Computed values

BaCa3Se4 [P4/mmm, No. 123], external pressure of 6 GPa
functional: DFT-PBEsol
static dielectric constant: 14

SrBiCuS3 [Cmcm, No. 63]
functional: DFT-r2SCAN
static dielectric constant: 44

SrErCuS3 [Cmcm, No. 63]
functional: DFT-r2SCAN
static dielectric constant: 14

Ca2ThS4 [Cmmm, No. 65], -4.5% axial strain along [001] at fixed cross-section
functional: DFT-r2SCAN
static dielectric constant: 11

3C-SiC, +2% (111) biaxial strain
functional: DFT-PBEsol
static dielectric constant: 11
experimental value: unstrained SiC (3C, F-43m): static permittivity 9.7 (300 K)

CsNa2BiBr6 [R3, No. 146], -2.4% (0001) biaxial strain
functional: DFT-r2SCAN
static dielectric constant: 8

Ca2ZrSe4 [Pbam, No. 55]
functional: r²SCAN and r²SCAN+rVV10
static dielectric constant: 55